Simulation summary

r2SCAN+rVV10 run on Ra2HfSe4 (space group I4/mmm) finished: unit cell volume = 447.3 Å³, number of formula units Z = 2
r2SCAN run on VWSi4 (space group P6422) finished: unit cell volume = 233.3 Å³, number of formula units Z = 3
revTPSS run on Ti2SiGe (space group C2/m) finished: volume of the conventional unit cell = 118.8 Å³, number of atoms in the cell = 8
HSEsol run on BiBe26Se27 (space group F-43m) finished: unit cell volume = 3745 Å³, number of atoms in the cell = 216
PBE run on CaC2O5 (space group Fdd2) finished: volume of the unit cell = 759.7 Å³, number of formula units Z = 8
HSE06+D3 run on MgZn2N2 (space group P-3m1) finished: unit-cell volume = 52.45 Å³, number of formula units Z = 1, volume per atom = 10.49 Å³
PBE run on CuAlO2 (space group R3m) finished: volume of the unit cell (hexagonal axes) = 137.9 Å³, number of formula units Z = 3
PET-OMat-S (machine-learned potential) run on GeSi5C6 (space group P31m) finished: conventional cell volume (Z = 1) = 129.2 Å³
r2SCAN run on Ga2InAs3 (space group Cmc2_1) finished: conventional cell volume (Z = 4) = 589.7 Å³, volume per atom = 24.57 Å³
r2SCAN run on TiGeSi (space group Cmcm) finished: volume of the unit cell = 181.7 Å³, number of formula units Z = 4
PBE+U run on NiVO(PO4) (space group C2/c) finished: conventional cell volume (Z = 4) = 361.6 Å³, volume per atom = 11.30 Å³
r2SCAN+SOC run on LaLu3N2Se2F2 (space group Cm) finished: unit cell volume = 377.4 Å³, number of formula units Z = 2, volume per atom = 18.87 Å³
PBE run on GaAlAsSb (space group P3m1) finished: unit-cell volume = 108.1 Å³, number of atoms in the cell = 4, volume per atom = 27.02 Å³
r2SCAN+U run on Ba7LuCu24O32 (space group Fmmm) finished: unit cell volume = 3694 Å³, number of formula units Z = 4, volume per atom = 14.43 Å³
LDA run on Na2CaSnO4 (space group C2/m) finished: cell volume V (16 atoms) = 195.8 Å³
vdW-DF-C09 run on O3-NaScO2 finished: cell volume (hexagonal axes) = 139.5 Å³, number of formula units Z = 3
r2SCAN run on C14 TiFe2 finished: unit cell volume (Z = 4) = 159.6 Å³
PBE run on V2B3 (space group Cmcm) finished: cell volume = 166.7 Å³, number of formula units Z = 4
PET-OMat-S+D3(BJ) (machine-learned potential) run on Sc2InGaS6 (space group Pm) finished: unit cell volume = 230.3 Å³, number of formula units Z = 1
optPBE-vdW run on Y3RhPd2Ga3 (space group P-62m) finished: cell volume (9 atoms) = 178.6 Å³
PBEsol run on Ba3GeO (space group Pm-3m) finished: conventional cell volume = 151.8 Å³, number of atoms in the cell = 5
r2SCAN+rVV10 run on Si2Sb3 (space group P-6m2) finished: unit cell volume = 129.4 Å³, number of atoms in the cell = 5
MS-PBEl run on HfNiAs (space group P6_3/mmc) finished: volume of the conventional unit cell = 92.71 Å³, number of formula units Z = 2, volume per atom = 15.45 Å³
r2SCAN run on La2RuIn8 (space group P4/mmm) finished: unit cell volume = 277.4 Å³, number of atoms in the cell = 11